Computed values

Zr-Ta-Al compound ZrTa2Al (P4mm, tetragonal) by r2SCAN -> field gradient Vzz (Zr) -1.06 ×10²¹ V/m², field gradient's asymmetry (Zr) 0.00, quadrupole coupling size (Zr) 4.52 MHz, highest NQR line (Zr) 1.36 MHz, field gradient Vzz (Al) -0.94 ×10²¹ V/m², field gradient's asymmetry (Al) 0.00
Ca-Sc compound CaSc (P4/nmm, tetragonal) by r2SCAN -> field gradient Vzz (Ca) -0.96 ×10²¹ V/m², field gradient's asymmetry (Ca) 0.00, quadrupole coupling size (Ca) 0.947 MHz, highest NQR line (Ca) 0.203 MHz, field gradient Vzz (Sc) 1.77 ×10²¹ V/m², field gradient's asymmetry (Sc) 0.00
La-Co-In compound La2Co2In (Pbam, orthorhombic) by r2SCAN -> field gradient Vzz (In) 5.87 ×10²¹ V/m², field gradient's asymmetry (In) 0.34, quadrupole coupling size (In) 110 MHz, highest NQR line (In) 18.1 MHz
CrCmTeO6 (P-31c) by r²SCAN+U -> field gradient Vzz (O) 9.63 ×10²¹ V/m², field gradient's asymmetry (O) 0.66, quadrupole coupling size (O) 5.96 MHz, highest NQR line (O) 1.67 MHz
Sc2Co21B6 (scandium cobalt boride) (Fm-3m, cubic) by r2SCAN -> field gradient Vzz (Sc) 0.00 ×10²¹ V/m², field gradient Vzz (B) 0.30 ×10²¹ V/m², field gradient's asymmetry (B) 0.00, quadrupole coupling size (B) 0.298 MHz, highest NQR line (B) 0.149 MHz
CaMg14FeO16 (calcium magnesium iron oxide) (P4/mmm, tetragonal) by r²SCAN+U -> field gradient Vzz (Ca) -4.23 ×10²¹ V/m², field gradient's asymmetry (Ca) 0.00, quadrupole coupling size (Ca) 4.17 MHz, highest NQR line (Ca) 0.894 MHz, field gradient Vzz (Fe) 20.1 ×10²¹ V/m², field gradient's asymmetry (Fe) 0.00
IrPTe (P213) by r2SCAN -> field gradient Vzz (P) 7.49 ×10²¹ V/m², field gradient's asymmetry (P) 0.00, field gradient Vzz (Te) 19.8 ×10²¹ V/m², field gradient's asymmetry (Te) 0.00
Y4SiTeSe2 (P2/m) by r²SCAN+rVV10 -> field gradient Vzz (Si) 0.22 ×10²¹ V/m², field gradient's asymmetry (Si) 0.46, field gradient Vzz (Te) 3.00 ×10²¹ V/m², field gradient's asymmetry (Te) 0.66
Ba3Sr(C2O4)4 (P1, triclinic) by r2SCAN -> field gradient Vzz (Sr) 1.92 ×10²¹ V/m², field gradient's asymmetry (Sr) 0.25, quadrupole coupling size (Sr) 14.2 MHz, highest NQR line (Sr) 2.35 MHz
BaV13O18 (barium vanadium oxide) (P-1, triclinic) by r²SCAN+U -> field gradient Vzz (Ba) -4.96 ×10²¹ V/m², field gradient's asymmetry (Ba) 0.36, quadrupole coupling size (Ba) 28.3 MHz, highest NQR line (Ba) 14.5 MHz
Cs3PbZn2F9 (cesium lead zinc fluoride) (P-3m1, trigonal) by r2SCAN -> field gradient Vzz (Pb) -3.42 ×10²¹ V/m², field gradient's asymmetry (Pb) 0.00, field gradient Vzz (Zn) 0.37 ×10²¹ V/m², field gradient's asymmetry (Zn) 0.00, quadrupole coupling size (Zn) 1.10 MHz, highest NQR line (Zn) 0.331 MHz
K4Mg2SnGe (potassium magnesium tin germanide) (Amm2, orthorhombic) by r2SCAN -> field gradient Vzz (Mg) -4.21 ×10²¹ V/m², field gradient's asymmetry (Mg) 0.07, quadrupole coupling size (Mg) 20.3 MHz, highest NQR line (Mg) 6.07 MHz, field gradient Vzz (Sn) 3.44 ×10²¹ V/m², field gradient's asymmetry (Sn) 0.24
Eu3As2S8 (R-3c, rhombohedral) by r²SCAN+rVV10 -> field gradient Vzz (Eu) -12.2 ×10²¹ V/m², field gradient's asymmetry (Eu) 0.38, quadrupole coupling size (Eu) 267 MHz, highest NQR line (Eu) 78.1 MHz, field gradient Vzz (As) 2.09 ×10²¹ V/m², field gradient's asymmetry (As) 0.00
BaAgScTe2Se (Cmcm, orthorhombic) by r²SCAN+rVV10 -> field gradient Vzz (Ag) -0.56 ×10²¹ V/m², field gradient's asymmetry (Ag) 0.86, field gradient Vzz (Ba) -1.37 ×10²¹ V/m², field gradient's asymmetry (Ba) 0.62, quadrupole coupling size (Ba) 7.81 MHz, highest NQR line (Ba) 4.15 MHz
Ca7TeBr12 (R-3, rhombohedral) by r²SCAN+rVV10 -> field gradient Vzz (Te) -0.006 ×10²¹ V/m², field gradient's asymmetry (Te) 0.00
K2Au (I4/mcm) by r2SCAN -> field gradient Vzz (K) -1.73 ×10²¹ V/m², field gradient's asymmetry (K) 0.46, quadrupole coupling size (K) 2.52 MHz, highest NQR line (K) 1.30 MHz
V-Cr-Ga compound V6CrGa (Amm2, orthorhombic) by r2SCAN -> field gradient Vzz (Cr) -2.61 ×10²¹ V/m², field gradient's asymmetry (Cr) 0.12, quadrupole coupling size (Cr) 9.48 MHz, highest NQR line (Cr) 4.75 MHz, field gradient Vzz (Ga) -1.42 ×10²¹ V/m², field gradient's asymmetry (Ga) 0.68
Ti3MnGa2C2 (P3m1) by r2SCAN -> field gradient Vzz (Mn) -1.02 ×10²¹ V/m², field gradient's asymmetry (Mn) 0.00, quadrupole coupling size (Mn) 8.11 MHz, highest NQR line (Mn) 2.43 MHz
Sr-Pd-Sn compound Sr3Pd2Sn7 (Cmmm, orthorhombic) by r2SCAN -> field gradient Vzz (Pd) -2.16 ×10²¹ V/m², field gradient's asymmetry (Pd) 0.01, quadrupole coupling size (Pd) 34.5 MHz, highest NQR line (Pd) 10.3 MHz
CaMn2As2 (calcium manganese arsenide) (I4/mmm, tetragonal) by r2SCAN -> field gradient Vzz (Ca) -0.067 ×10²¹ V/m², field gradient's asymmetry (Ca) 0.00, quadrupole coupling size (Ca) 0.066 MHz, highest NQR line (Ca) 0.014 MHz, field gradient Vzz (Mn) 2.62 ×10²¹ V/m², field gradient's asymmetry (Mn) 0.00
La2Rh2Zn (Immm) by r2SCAN -> field gradient Vzz (La) 5.51 ×10²¹ V/m², field gradient's asymmetry (La) 0.56, quadrupole coupling size (La) 27.4 MHz, highest NQR line (La) 5.68 MHz, field gradient Vzz (Rh) 14.1 ×10²¹ V/m², field gradient's asymmetry (Rh) 0.47
Ti-Ta-Nb compound Ti5Ta4Nb (C2/m, monoclinic) by r2SCAN -> field gradient Vzz (Nb) 3.14 ×10²¹ V/m², field gradient's asymmetry (Nb) 0.34, quadrupole coupling size (Nb) 24.3 MHz, highest NQR line (Nb) 4.01 MHz
Yb-Pd-Sn compound YbPdSn2 (Cmcm, orthorhombic) by r2SCAN -> field gradient Vzz (Pd) -1.74 ×10²¹ V/m², field gradient's asymmetry (Pd) 0.77, quadrupole coupling size (Pd) 27.8 MHz, highest NQR line (Pd) 7.63 MHz, field gradient Vzz (Sn) 13.9 ×10²¹ V/m², field gradient's asymmetry (Sn) 0.60
Pd5BiAs (P4/mmm) by r2SCAN -> field gradient Vzz (Bi) 11.1 ×10²¹ V/m², field gradient's asymmetry (Bi) 0.00, quadrupole coupling size (Bi) 113 MHz, highest NQR line (Bi) 18.9 MHz, field gradient Vzz (As) 1.85 ×10²¹ V/m², field gradient's asymmetry (As) 0.00